Simulation summary

We ran HSE on YZr2Cu (space group P4mm) and found that its calculated band gap is 0.00 eV.
We ran HISS+SOC on La3CdAl3Ge2 (space group P-62m) and found that its calculated band gap is 0.00 eV.
We ran G₀W₀@r2SCAN on CsSbS2 (space group P2_1/c) (at the r2SCAN+rVV10 geometry) and found that its calculated band gap is 3.15 eV.
When AgCoTe4 (space group C2/m) is calculated with HSE, the calculated band gap is 0.00 eV.
When C4H16Cl6N2Pt (space group Immm) is calculated with HSE06+D3, the calculated band gap is 3.74 eV.
When ordered Rb0.75K0.25O2 (space group I-42m) is calculated with HSE, the calculated band gap is 2.56 eV.
We ran HSE on RaSnTeO6 (space group P312) and found that its calculated band gap is 4.35 eV.
When Tl2HgCl3F (space group Immm) is calculated with HSE, the calculated band gap is 2.60 eV.
When Ba2FeTaO6 (space group Fm-3m) is calculated with GW (G₀W₀@HSE06) (remark: not the ground state), the calculated band gap is 3.49 eV.
When MgZr (space group P4/nmm) is calculated with r²SCAN, the calculated band gap is 0.00 eV.
We ran HSE on Pb5ZrTi4O15 (space group P4) and found that its calculated band gap is 3.20 eV.
When Sr2YAgSe4 (space group P2/m) (pressure: 2 GPa) is calculated with DD-PBE0, the calculated band gap is 1.65 eV.